CaLa2Pt9 (R-3m)
functional: r²SCAN
partial DOS of Ca 3d states at EF per eV and Ca atom: 0.19
partial DOS of La 5d states at EF per eV and La atom: 0.33
partial DOS of La 4f states at EF per eV and La atom: 0.052
partial DOS of Pt 5d states at EF per eV and Pt atom: 0.71

NaPt5Ge2 (Immm, #71)
functional: r²SCAN
partial DOS of Pt 5d states at EF per eV and Pt atom: 0.30
partial DOS of Ge 4s states at EF per eV and Ge atom: 0.039
partial DOS of Ge 4p states at EF per eV and Ge atom: 0.30

Sr8PtBi5 (I-4, #82)
functional: r²SCAN+rVV10
partial DOS of Sr 4d states at EF per eV and Sr atom: 0.25
partial DOS of Pt 5d states at EF per eV and Pt atom: 0.13
partial DOS of Bi 6s states at EF per eV and Bi atom: 0.005
partial DOS of Bi 6p states at EF per eV and Bi atom: 1.16

Y2Rh6P (Fm-3m)
functional: r²SCAN
partial DOS of Y 4d states at EF per eV and Y atom: 0.18
partial DOS of Rh 4d states at EF per eV and Rh atom: 1.14
partial DOS of P 3p states at EF per eV and P atom: 0.14

SrLaAuZn (F-43m)
functional: r²SCAN
partial DOS of Sr 4d states at EF per eV and Sr atom: 0.51
partial DOS of La 5d states at EF per eV and La atom: 1.09
partial DOS of La 4f states at EF per eV and La atom: 0.14
partial DOS of Au 5d states at EF per eV and Au atom: 0.089
partial DOS of Zn 3d states at EF per eV and Zn atom: 0.007

SrLa3Y2Te6 (C2/m, #12)
functional: r²SCAN+rVV10
partial DOS of Sr 4d states at EF per eV and Sr atom: 0.39
partial DOS of La 5d states at EF per eV and La atom: 1.12
partial DOS of La 4f states at EF per eV and La atom: 0.24
partial DOS of Y 4d states at EF per eV and Y atom: 0.94
partial DOS of Te 5s states at EF per eV and Te atom: 0.005
partial DOS of Te 5p states at EF per eV and Te atom: 0.078

BaYTe2 (R-3m, #166)
functional: r²SCAN+rVV10
partial DOS of Ba 5d states at EF per eV and Ba atom: 0.53
partial DOS of Y 4d states at EF per eV and Y atom: 1.02
partial DOS of Te 5s states at EF per eV and Te atom: 0.003
partial DOS of Te 5p states at EF per eV and Te atom: 0.063

Co2Rh4Ir5 (C2/m, #12)
functional: r²SCAN
partial DOS of Co 3d states at EF per eV and Co atom: 1.20
partial DOS of Rh 4d states at EF per eV and Rh atom: 1.07
partial DOS of Ir 5d states at EF per eV and Ir atom: 0.87